Computed values

Pbcn MgNb2O6(010) on Fm-3m ZrO2(110)
functional: r2SCAN+rVV10 with HSE06 band edges
hole barrier from MgNb$_{2}$O$_{6}$ into ZrO$_{2}$: -0.75 eV
electron barrier from ZrO$_{2}$ into MgNb$_{2}$O$_{6}$: -0.57 eV

L10 FeNi (space group P4/mmm), (100) facet, top layer a half-occupied layer of Ni, then Fe
functional: DFT (r2SCAN)
site-projected magnetic moment of the outermost Ni atoms: 0.85 μB
site-projected magnetic moment of the outermost Fe atoms: 3.09 μB

Fe5 Mn2 Pd1 (space group Imm2)
functional: optPBE-vdW
remark: not the ground state
density of electronic states g(E) within roughly 0.2 eV on either side of the Fermi level: 1.159 states/eV per atom
spin polarization around the Fermi energy: -6.54 %
maximum site-projected spin moment: 2.180 μB

CaMg2P2 (space group P-3m1)
functional: hybrid DFT (HSE06)
calculated smallest direct band-gap energy E$_{g}$,dir: 3.19 eV
ρ$_{calc}$: 2.32 g/cm3
energy relative to competing phases: -108 meV per atom

Li2 O2 Ti1 (space group P6$_{3}$/mmc)
functional: DFT (r2SCAN)
shear modulus μ: 111 GPa
E: 263 GPa

Fe1 Ru1 V2 (space group P4/mmm)
functional: DFT (r2SCAN)
absorption cross section per unit volume of a small sphere in water from 400 to 700 nm: 7.3 μm²/μm³
absorption cross section per unit volume of a small sphere in water from 700 to 1350 nm: 4.4 μm²/μm³

Ga1 Se3 Sn1 (space group P$\bar{3}$1m), +1.5% (0001) biaxial strain
functional: DFT-LDA
min. optical phonon freq. at Γ (imag. as negative): 36.80 cm-1

Cd2 Cs2 Sn1 Te4 (space group C2/m)
functional: r2SCAN+rVV10
electron band mass: 0.40 m_0

TlMg(SO4)2 (space group R-3)
functional: DFT (r2SCAN)
formation enthalpy: -1.64 eV/atom

Nb5 Sb4 (space group I4/m), Nb 3d, reference: niobium, in space group 229
functional: DFT (r2SCAN)
binding energy with respect to E$_{F}$: 203.05 eV
binding energy shift ΔE$_{B}$: 0.75 eV
ΔBE (initial-state contribution): 0.82 eV
screening contribution to ΔE$_{B}$: -0.07 eV

Fe3 V2 Zn1 (space group P4/mmm)
functional: DFT (r2SCAN)
calculated energy gap: 0.00 eV

B1 gadolinium arsenide
functional: HSE06+D3
formation enthalpy: -1.78 eV/atom
measured: formation enthalpy -74.4 kcal/mol (NaCl structure)